Simulation summary

## TaAg3Se2S2 (space group Cmm2, #35)
r2SCAN and r2SCAN+rVV10 results
largest component of the Pockels tensor: 0.70 pm/V
largest product of the cubed refractive index and the Pockels coefficient: 7.46 pm/V
maximum electro-optic figure of merit n³r/ε (ε along the field): 1.44 pm/V

## In3PS3 (space group Pmn21, #31)
r2SCAN and r2SCAN+rVV10 results
largest component of the Pockels tensor: 7.96 pm/V
largest product of the cubed refractive index and the Pockels coefficient: 127 pm/V
maximum electro-optic figure of merit n³r/ε (ε along the field): 8.63 pm/V

## HfSrSi3O9 (space group P-6c2, #188)
r2SCAN results
largest component of the Pockels tensor: 0.89 pm/V
largest product of the cubed refractive index and the Pockels coefficient: 4.11 pm/V
maximum electro-optic figure of merit n³r/ε (ε along the field): 0.49 pm/V

## Ga2ZnTe2Se2 (space group P1, #1)
r2SCAN and r2SCAN+rVV10 results
largest component of the Pockels tensor: 6.25 pm/V
largest product of the cubed refractive index and the Pockels coefficient: 150 pm/V
maximum electro-optic figure of merit n³r/ε (ε along the field): 13.6 pm/V

## strontium zinc tin selenide SrZnSnSe4 (space group Ama2, #40)
r2SCAN and r2SCAN+rVV10 results
largest component of the Pockels tensor: 5.24 pm/V
largest product of the cubed refractive index and the Pockels coefficient: 79.1 pm/V
maximum electro-optic figure of merit n³r/ε (ε along the field): 8.68 pm/V

## Cd5SeS4 (space group R3m)
r2SCAN and r2SCAN+rVV10 results
largest component of the Pockels tensor: 3.84 pm/V
largest product of the cubed refractive index and the Pockels coefficient: 52.1 pm/V
maximum electro-optic figure of merit n³r/ε (ε along the field): 5.72 pm/V

## bismuth zinc scandium oxide BiZn2ScO6 (space group R3, #146)
r2SCAN results
largest component of the Pockels tensor: 5.79 pm/V
largest product of the cubed refractive index and the Pockels coefficient: 66.6 pm/V
maximum electro-optic figure of merit n³r/ε (ε along the field): 2.97 pm/V